First-principles data

Formula; Space group; Case; Theory; Remark; Result
epsilon-bismuth trioxide; -; S dopant on an O site (S_{O}), site multiplicity 8, Wyckoff letter e, coordinates 0.13 0.06 0.83; DD-RSH-CAM; further charges may be stable; "transition level (2-/0) above Ev 3.83 eV; transition level (2-/0) below Ec 0.12 eV"
Rb2Te3; No. 62; O dopant on a Te site (O_{Te}), Wyckoff 4c, x = 0.24, y = 0.25, z = 0.78; r2SCAN+rVV10 with HSE06 band edges; further charges may be stable; "donor level (0/+) above Ev 0.35 eV; donor level (0/+) below Ec 1.03 eV; transition level (2-/0) above Ev 1.07 eV; transition level (2-/0) below Ec 0.32 eV"
ordered Mg0.25Cd0.5Zn0.25Se; No. 82; H interstitial (H_{i}); HSE; -; "transition level (-/+) above Ev 1.81 eV; transition level (-/+) below Ec 0.42 eV"
ordered Mg0.125Zn0.875Se; No. 216; Zr dopant on a Mg site (Zr_{Mg}); DD-RSH-CAM; further charges may be stable; "double donor level (+/2+) above Ev 1.62 eV; double donor level (+/2+) below Ec 1.54 eV; donor level (0/+) above Ev 2.67 eV; donor level (0/+) below Ec 0.50 eV"
wurtzite GaN; P63mc; B on Ga's site next to a vacancy of Ga; HSE; "B_Ga–v_Ga(+2) can rearrange into a lower defect; the host may rearrange around B_Ga–v_Ga(+2); B_Ga–v_Ga can rearrange into a lower defect"; "double donor level (+/2+) above Ev 0.27 eV; double donor level (+/2+) below Ec 2.93 eV"
hafnium(IV) sulfide (HfS2); No. 166; native Hf interstitial (Hf_{i}); r2SCAN+rVV10 with HSE06 band edges; further charges may be stable; "transition level (3+/4+) above Ev 1.07 eV; transition level (3+/4+) below Ec 0.71 eV"
ordered Mg0.5Hg0.5S; No. 156; F dopant on a S site (F_{S}), 1b position, fractional coordinates 1/3, 2/3, 0.1; r2SCAN with HSE06 band edges; -; "transition level (-/+) above Ev 1.49 eV; transition level (-/+) below Ec 0.24 eV"
monoclinic zirconium oxide; -; complex formed by a Ga dopant on a Zr site and an Al dopant on a Zr site (Ga_{Zr}–Al_{Zr}); PBE0; "the host may rearrange around Al_Zr–Ga_Zr(+2); the host may rearrange around Al_Zr–Ga_Zr(+1)"; double donor level (+/2+) above Ev 0.80 eV